Computed values

At the r²SCAN level, ZnKSeF in P6₃mc shows a hull distance of 1 meV/atom, a cohesion energy of 3.32 eV/atom and a mass per unit volume of 3.78 g/cm3.
According to r2SCAN+rVV10, ULaSe₄ in C2/m has a hull distance of 151 meV/atom, a cohesion energy of 5.16 eV/atom, a mass per unit volume of 6.14 g/cm3 and a formation energy per atom including spin-orbit coupling of -1.668 eV/atom.
According to r2SCAN+rVV10, Tc₃Se₄F in P1̄ has a hull distance of 0.0 meV/atom, a cohesion energy of 4.85 eV/atom and a mass per unit volume of 6.59 g/cm3.
According to r2SCAN+U, parageorgbokiite (Cu₅O₈Se₂Cl₂) has a hull distance of 0.0 meV/atom and a mass per unit volume of 4.62 g/cm3.
According to r²SCAN, Gd3CuSiS7 in P63 has a hull distance of 0.0 meV/atom, a cohesion energy of 5.20 eV/atom and a mass per unit volume of 5.31 g/cm3.
At the r2SCAN+rVV10 level, C₄H₁₄F₆N₈S₂Si in P1̄ shows a hull distance of 40 meV/atom, a cohesion energy of 4.30 eV/atom and a mass per unit volume of 1.91 g/cm3.
According to r2SCAN+rVV10, DyTmGeI2 in R3m (remark: 4f levels left out) has a hull distance of 1 meV/atom, a mass per unit volume of 6.92 g/cm3 and a formation energy per atom including spin-orbit coupling of -1.406 eV/atom.
According to r2SCAN+rVV10, Np₂TlRb₃Se₆ in C2/m has a hull distance of 16 meV/atom, a cohesion energy of 4.03 eV/atom, a mass per unit volume of 6.03 g/cm3 and a formation energy per atom including spin-orbit coupling of -1.438 eV/atom.